We ran MACE-MPA-0 (machine-learned potential) on ScCrO3 (#161) and found that its volume of the unit cell (hexagonal axes, Z = 6) is 330.7 Å³ and its volume per atom is 11.02 Å³.
We ran PET-OMAD-S (machine-learned potential) on Ba2CaS3 (P-3m1) and found that its volume of the unit cell is 171.0 Å³, its number of formula units Z is 1 and its volume per atom is 28.50 Å³.
We ran DFT-r2SCAN on NaPdH3 (#221) and found that its volume of the unit cell is 45.80 Å³, its number of atoms in the cell is 5 and its volume per atom is 9.160 Å³.
When Hf2VAu (#123) is calculated with DFT-r2SCAN, the volume of the unit cell is 73.65 Å³, the number of formula units Z is 1 and the volume per atom is 18.41 Å³.
When In3Ga2Al3P8 (#8) is calculated with DFT-PBEsol, the volume of the unit cell is 706.4 Å³ and the number of atoms in the cell is 32.
When Zn8S6TeSe (#6) is calculated with Stillinger-Weber (force field), the volume of the unit cell is 341.8 Å³, the number of formula units Z is 1 and the volume per atom is 21.36 Å³.
When FeSi2O6 (#15) is calculated with r²SCAN+U, the volume of the unit cell (72 atoms) is 885.6 Å³.
When Y2Ni8SiGe (#71) is calculated with DFT-PBEsol, the volume of the unit cell is 320.0 Å³ and the number of atoms in the cell is 24.
We ran HSE12s on Ta4NbTe4 (#87) and found that its volume of the unit cell (Z = 2) is 383.3 Å³.
When Tl2SCl6 (Fm-3m) is calculated with vdW-DF-C09, the volume of the unit cell is 852.1 Å³, the number of atoms in the cell is 36 and the volume per atom is 23.67 Å³.
We ran PET-OMat-S (machine-learned potential) on InCuBi (#216) and found that its volume of the unit cell is 294.4 Å³ and its number of atoms in the cell is 12.
When Sr2CdSi2O7 (#113) is calculated with LAK, the volume of the unit cell is 361.9 Å³ and the number of formula units Z is 2.